SrBiGaO₅ (#15), n-type conduction by r2SCAN with spin–orbit coupling → Seebeck coefficient (1e+18 cm⁻³ doping, 300 K) -370 μV/K, Seebeck coefficient (1e+19 cm⁻³ doping, 300 K) -183 μV/K, Seebeck coefficient (1e+20 cm⁻³ doping, 300 K) -56 μV/K
SrAgScS₃ (#11), p-type carriers by r2SCAN with spin–orbit coupling (remark: The undoped crystal's own electrons and holes change the coefficient by 10 μV/K or more up to 10¹⁸ per cm³ at 900 K, and the second set's often at heavier doping and lower temperature too. Those values hang on the gap, and on giving electrons and holes the same relaxation time. r2SCAN usually makes a gap too narrow. HSE06 gives these bands a gap of 1.61 eV) → Seebeck coefficient (1e+18 cm⁻³ doping, 300 K) 524 μV/K, Seebeck coefficient (1e+19 cm⁻³ doping, 300 K) 328 μV/K, Seebeck coefficient (1e+20 cm⁻³ doping, 300 K) 152 μV/K, Seebeck coefficient (1e+21 cm⁻³ doping, 300 K) 28 μV/K
RbTlCuCl₅ (#15) by r2SCAN+U+rVV10 → EFG tensor eigenvalue V_zz for Cu -0.63 ×10²¹ V/m², EFG asymmetry parameter η at the Cu site 0.38, Cu quadrupolar coupling magnitude 3.36 MHz, highest NQR transition frequency for Cu 1.72 MHz
Ni3Pt2 (R-3m) by r2SCAN → shear modulus 105 GPa, tensile modulus 272 GPa, lateral contraction ratio ν 0.30, mass density 14.6 g/cm³, B 222 GPa, universal anisotropy index (5G_V/G_R + K_V/K_R − 6) 0.48
Ba2GdInSe5 (Cmc21) by revPBE → E_form -1.6 eV atom⁻¹
Ba₂YSe₃ (#164) by r2SCAN+rVV10 → elastic stiffness C11 88.2 GPa, elastic stiffness C12 26.6 GPa, elastic stiffness C13 41.0 GPa, elastic stiffness C33 89.7 GPa, elastic stiffness C44 45.8 GPa, elastic stiffness C14 18.2 GPa
ZrPd₅Au₆ (#65) by r2SCAN → spectral width of the hyperbolic regime 0.00 eV, mean interband ε″ (800–2500 nm) 45
InCr₂V₂Te₈ (#44) by r2SCAN+rVV10 → In 5s contribution to N(E_F) in states per eV per In atom 0.017, In 5p contribution to N(E_F) in states per eV per In atom 0.034, Cr 3d contribution to N(E_F) in states per eV per Cr atom 0.091, V 3d contribution to N(E_F) in states per eV per V atom 0.59, Te 5s contribution to N(E_F) in states per eV per Te atom 0.008, Te 5p contribution to N(E_F) in states per eV per Te atom 0.099
Cu₃In₃O₈ (#14) by r2SCAN shifted to the HSE06 gap → calculated excess of the optical onset over the energy gap 0.00 eV, direct absorption onset at α = 10 μm⁻¹ 2.09 eV, direct optical absorption coefficient α at λ = 589 nm 12 per μm, theoretical maximum power conversion efficiency of a 0.5 μm thick solar cell from direct absorption 22.0 %
Ba₅(O₂)(PO₄)₃ (#176) by r2SCAN → effective hole mass along the crystallographic c axis 18 m₀
Ru₂AuAl₃ (#123) by r2SCAN → calculated band gap 0.0 eV
Sr₄Ca₂V₅MoO₁₈ (#123) by r2SCAN (remark: the magnetic order is undecided) → highest magnetic moment on any atom 0.87 μ_B, J_s 0.08 T, magnitude of the spin polarisation of the Fermi-level density of states 38 %
Ti₃MoGa₂C₂ (#156) by r2SCAN (remark: metallic, and in good metals electrons carry most of the heat) → K/G 1.34, longitudinal sound velocity 7.29 km s⁻¹, shear sound velocity 4.46 km s⁻¹, average sound velocity 4.92 km s⁻¹, Debye temperature θ_D 617 K, minimum phonon thermal conductivity 1.6 W/m·K
Cmcm InBr(010) covered by 4H SiC(101̄0) by r2SCAN+rVV10 → work of interfacial separation 1.15 J/m², shortest interatomic distance across the interface 2.28 Å, interface dipole potential step ΔV 0.993 eV
Ba₂Si₃ (#63) by r2SCAN → mass density 4.33 g/cm³
Ra₂InO₃Br (#129) by r2SCAN with spin–orbit coupling → SOC-induced valence-band spin splitting 0.00 meV, k-linear spin-splitting coefficient of the valence band 0.00 eV Å, conduction band spin-splitting energy 0.00 meV, conduction band spin splitting parameter α_c 0.00 eV Å